DFT results

r²SCAN predicts that hexagonal Cu2U3Sb3 [P6_3/mmc] has a states at the Fermi level per eV per atom of its element (U 6d) of 0.26, a states at the Fermi level per eV per atom of its element (U 5f) of 0.55, a states at the Fermi level per eV per atom of its element (Cu 3d) of 0.049, a states at the Fermi level per eV per atom of its element (Sb 5s) of 0.003 and a states at the Fermi level per eV per atom of its element (Sb 5p) of 0.063.

HSE06 gives a Si vacancy in diamond cubic Si [Fd-3m] (remark: the host may rearrange around v_Si(-2)) a net spin moment (charge -2) of 0 μB.

r²SCAN predicts that orthorhombic CoErC2 [Amm2] has a plasma energy of 2.3 eV, a root mean square Fermi speed of 0.25 ×10⁶ m/s, a states of both spins at Fermi level of 0.36 per eV per atom, an electron phonon coupling lambda of 0.28, a transport electron phonon coupling of 0.30 and a phonon energy below which half of the transport coupling lies of 32 meV.

r²SCAN predicts that tetragonal GaSi2P [I-42d] has an elastic constant C44 of 75.38 GPa, a Poisson's ratio (Hill average) of 0.208, a Vickers hardness (empirical estimate) of 9.398 GPa, a longitudinal speed of sound in a polycrystal of 7.199 km/s, a transverse speed of sound in a polycrystal of 4.369 km/s and an elastic Debye temperature of 529.8 K.

r²SCAN predicts that monoclinic Sn3Au3Ca [P2_1/m] has an electrons per atom (filled shells, Au 5d) of 9.7, a band centre from the Fermi level (filled shells, Au 5d) of -4.88 eV, an electrons per atom (filled shells, Sn 5s) of 1.7, a band centre from the Fermi level (filled shells, Sn 5s) of -6.89 eV, an electrons per atom (filled shells, Sn 5p) of 2.7 and a band centre from the Fermi level (filled shells, Sn 5p) of -3.21 eV.

r²SCAN predicts that Ca2YAg9 [R-3m] has an absorption of a small sphere in water (400 to 700 nm) of 48 μm²/μm³ and an absorption of a small sphere in water (700 to 1350 nm) of 2.8 μm²/μm³.

r²SCAN predicts that orthorhombic ScBaAsH2 [Cmcm] has a formation energy of -1.06 eV/atom.

PBEsol gives monoclinic Al2Ag2STeSe2 [C2] (-0.5% biaxial strain in the (001) plane) a lowest optical phonon at the zone centre (negative if imaginary) of 26.76 cm⁻¹.

r²SCAN predicts that cubic V2HfO7 [Pa-3] has a field gradient Vzz (Hf) of 0.89 ×10²¹ V/m², a field gradient's asymmetry (Hf) of 0.00, a quadrupole coupling size (Hf) of 72.1 MHz, a highest NQR line (Hf) of 15.5 MHz, a field gradient Vzz (V) of 2.49 ×10²¹ V/m² and a field gradient's asymmetry (V) of 0.00.

r²SCAN gives tetragonal Y4PSe3 [I4/mmm] an interband ε2 (3 eV) of 2.0 and an interband ε2 (5 eV) of 7.7.

r²SCAN+rVV10 shifted to the HSE06 gap predicts that triclinic CdC12N2H10Br2 [P-1] has a refractive index at 589 nm (at 29° from a) of 1.70, a refractive index at 589 nm (at 44° from c) of 2.00 and a refractive index at 589 nm (at 31° from b) of 2.44.

r²SCAN predicts that ScHf3Al8 [R3m] has a resistivity times mean free path along worst axis of 28.9 ×10⁻¹⁶ Ω m².

r²SCAN+U gives monoclinic HfFeSr2O6 [C2/m] an electrons per atom (filled shells, Fe 3d) of 5.6, a band centre from the Fermi level (filled shells, Fe 3d) of -6.00 eV, an electrons per atom (filled shells, Hf 5d) of 1.8, a band centre from the Fermi level (filled shells, Hf 5d) of -3.54 eV, an electrons per atom (filled shells, O 2p) of 5.1 and a band centre from the Fermi level (filled shells, O 2p) of -2.57 eV.

r²SCAN+rVV10 with HSE06 band edges gives F on Te's site in BaAl2Te4 [P4/nbm] (in the growth that favours it most) a formation energy with Fermi level at valence band top (charge +1) of 0.28 eV, a formation energy with Fermi level at valence band top (charge 0) of 2.08 eV and a formation energy with Fermi level at valence band top (charge -1) of 4.20 eV.

derived from AMSET without the carriers' screening of phonons (r²SCAN's bands fitted to HSE06's, with spin-orbit coupling), and from the phonons' Boltzmann equation (r²SCAN+rVV10) gives rhombohedral In2Mg3Se6 [R-3m] (temperature: 300) a peak figure of merit with electrons at 600 K for the lattice scaled from 300 K of 0.079.

r²SCAN+U predicts that a disordered solid solution of LaSc0.5Ti0.5O3 [Pnma] has a formation energy of -3.75 eV/atom.

r²SCAN gives Na2ThF6 [P321] (remark: signs depend on the cell's orientation) an electrons' part of the Pockels coefficient (r11) of 0.30 pm/V and an electrons' part of the Pockels coefficient (r41) of 0.00 pm/V.

r²SCAN+rVV10 with HSE06 band edges predicts that the P6_3/mmc CuScO2(11-22)/I-42d AgAlS2(101) heterojunction, coincidence cell 2 has a valence offset (film less substrate) of -0.269 eV and a conduction offset (film less substrate) of 0.192 eV.

r²SCAN+rVV10 gives amorphous Ge31As11Sb16Se42 (remark: a learned potential made the glass) a mean Born charge (As) of -0.44 e, a mean Born charge (Ge) of 1.93 e, a mean Born charge (Sb) of 1.46 e and a mean Born charge (Se) of -1.92 e.

r²SCAN gives triclinic TaLa2NaS5O [P1] an electron effective mass of 0.98 m_e.

r²SCAN+DMFT at 600 K gives NiIrO4 [Cmmm] a magnetic ions' share of the states at the poorer edge of the gap by DMFT, taken as 0 if there is no gap or a wide band sets it of 0.00 %.

MACE-MPA-0 (machine-learned potential) predicts that orthorhombic PbCdAs2 [Ama2] has a lowest optical phonon at the zone centre (negative if imaginary) of 34.18 cm⁻¹.

LDA predicts that tetragonal Co2LaSiGe [I4mm] has a density of states within about 0.2 eV of the Fermi level of 0.862 states/eV per atom.

MACE-MPA-0 (machine-learned potential) predicts that hexagonal CoScGe (10-10) [P-62m] (5.5 Å film) has a surface energy of 1.86 J/m2.

HSE06 gives tetragonal CuCaSrO2Cl2 [I4mm] a sizes of the largest moments within atomic spheres (Cu) of 0.67 μB.

r²SCAN gives SrZnB2O5 [C2] an energy above hull of 23 meV/atom, a cohesive energy of 5.93 eV/atom and a density of 3.97 g/cm³.

r²SCAN shifted to the HSE06 gap gives Li2Mg2(SO4)3 [Pbcn] a refractive index at 589 nm (along a) of 1.55, a refractive index at 589 nm (along b) of 1.54 and a refractive index at 589 nm (along c) of 1.55.

mTASK gives SrHfF6 [R-3m] a computed smallest direct gap of 9.509 eV.

HSE06 predicts that orthorhombic Rb2MoO6Se [Pnma] has a computed least direct gap of 4.52 eV and a computed band gap with spin-orbit coupling of 4.43 eV.

MACE-MPA-0 (machine-learned potential) gives HfNb3O6 [R-3] (remark: without LO-TO splitting) a highest zone-center phonon of 661 cm-1.

HSE06 gives substitutional F on the O site in monoclinic SrSn2Cl6·5H2O [C2/c] (site 4e at 0 0.22 0.25) a transition level above valence band (+1/-1) of 2.32 eV and a transition level below conduction band (+1/-1) of 2.51 eV.

r²SCAN, with a core hole predicts that orthorhombic ScCuO2 [Pna2_1] has a mean O 1s binding energy with a core hole of 529.96 eV and a range of the O 1s binding energies over the sites of 0.02 eV.